Calculated properties

ordered BaIn₁.₅Al₂.₅ in P-4m2 | r2SCAN | lightness in the CIE L*a*b* color space: 83 | CIELAB a*: -1 | b* (CIELAB color): -2 | metric chroma C*_ab: 2
Na₂PbPuF₈ in Pmmm | r2SCAN | saturation magnetic polarisation J_s: 0.26 T
K3PaSn2S6 in C2/m, Sn on K's site, site 4g at 0 0.32 0 | r²SCAN+rVV10 with HSE06 band edges (remark: further charges may be stable) | 0–0 transition energy for hole capture starting from charge state 0: 1.50 eV | d_FC (hole capture, initial charge state 0): 0.43 eV | avg. phonon energy (h⁺ capture at q = 0): 34 meV | lower limit of the Huang-Rhys parameter for hole capture at q = 0: 12.5 | classical hole capture barrier (q = 0): 0.67 eV | emission peak energy for radiative hole capture in charge state 0: 1.07 eV
MgBeSnPbAs₄ in I-4 | PBEsol | compression modulus: 56 GPa
LaBiTe5 in Cmcm | r²SCAN+D4 | magnetization M: 0.00 Bohr magnetons per atom
CuMgVO₄ in Cmcm, missing vanadium atom (Va_V), growth conditions most conducive to defect formation | r²SCAN with HSE06 band edges | defect formation energy at the valence band maximum (q = -3): 6.50 eV
In₂GeS₅ in Pmmn | r²SCAN+rVV10 | ΔH_f: -0.62 eV/atom
AlPS₄ in P-42c | r²SCAN+rVV10 | average Bader charge of Al: 2.35 e | average Bader charge of P: 1.45 e | average Bader charge of S: -0.95 e
Pd₄CuAgAu₂ in P4/mmm | r2SCAN | shortest Pd–Au distance: 2.74 Å | shortest Pd–Cu distance: 2.74 Å | shortest Ag–Au distance: 2.81 Å
SnOF₂ in Pca2₁ | r²SCAN+rVV10 | electron effective mass parallel to the layers: 0.38 m_e | electron density-of-states effective mass: 0.45 m_e | effective density of states for electrons at room temperature: 7.5e+18 cm^-3 | energy difference between the first and second conduction bands: 3.05 eV | effective hole mass: 6.4 m_e | in-plane hole effective mass: 4.3 m_e
InSb3 in P4/nmm | r²SCAN+rVV10 | density of states at the Fermi level with spin-orbit coupling: 0.23 per eV per atom
SrHg₂O₂Cl₂ in P2₁/c, oxygen-site fluorine (FO), site multiplicity 4, Wyckoff letter e, coordinates 0.33 0.08 1.0 | r²SCAN with HSE06 band edges | charge-state transition level (+/−) referenced to the VBM: 2.06 eV | charge-state transition level (+/−) under the CBM: 1.02 eV
Ni₇Zn₆Ge₂ in Fd-3m | r2SCAN | ΔH_f: -0.23 eV/atom
PbSn₄MgSe₆ in P2/m | PET-OMat-S (machine-learned potential) | volume: 27.2 Å3/atom
Sn₄SiCGe₄ in P1, pressurized to 2 GPa | r2SCAN | calculated bandgap energy: 0.24 eV
Sr₂CaAg₂(110) slab in P4/mbm, outermost layer Sr, subsurface Ag | r2SCAN | E_vac − E_F: 2.83 eV
RhPt2Zn3 in P4/mmm | r2SCAN (remark: metallic, and in good metals electrons carry most of the heat) | electronic contribution to the thermal conductivity at room temperature (Wiedemann–Franz law): 160 W/(m·K) | ratio of bulk to shear moduli (K/G): 4.06 | longitudinal sound velocity v_L: 4.37 km/s | transverse wave speed c_T: 1.88 km/s | average sound velocity: 2.13 km/s | Debye temperature θ_D: 264 K | minimum lattice thermal conductivity: 0.79 W/(m·K)
Y₃Rh₇Zn₂ in R-3m | r2SCAN | lightness in the CIE L*a*b* color space: 83 | CIELAB a*: 1 | b* (CIELAB color): 3 | metric chroma C*_ab: 3
vertical W₀.₅Mo₀.₅Se₂/SnS₂ heterostructure of monolayers | r²SCAN+rVV10 with HSE06 band edges | conduction band offset E_c(top layer) − E_c(bottom layer): 1.209 eV
A-type Y₂O₃, self-trapped hole (STH) | r2SCAN | trapping energy: 0.33 eV | energy level above the valence band maximum: 1.31 eV | strain energy of the distorted lattice: 0.98 eV | hopping activation energy E_a: 0.21 eV
Tl₂Te₃ in Cc | Boltzmann equation in r²SCAN | mean relative phonon linewidth at room temperature (r2SCAN): 31.4 %
TiH₂(112) (I4/mmm)/TiPtSn(110) (F-43m) | r²SCAN+rVV10 | smallest cross-interface atomic separation: 2.18 Å | dipole-induced potential shift at the interface: -1.33 eV
Li₂CdMnF₆ in R3 | r²SCAN+U | Cd 4d PDOS per atom integrated over occupied states: 10 | VBM-referenced center of mass of the occupied Cd 4d partial DOS: -6.87 eV | Mn 3d PDOS per atom integrated over occupied states: 5.1 | VBM-referenced center of mass of the occupied Mn 3d partial DOS: -1.54 eV | F 2p PDOS per atom integrated over occupied states: 5.8 | VBM-referenced center of mass of the occupied F 2p partial DOS: -3.88 eV
NaLi3SiO4 in I41/a, Li on Si's site | HSE06 (remark: further charges may be stable) | charge-state transition level (−/3−) referenced to the VBM: 3.53 eV | charge-state transition level (−/3−) under the CBM: 2.95 eV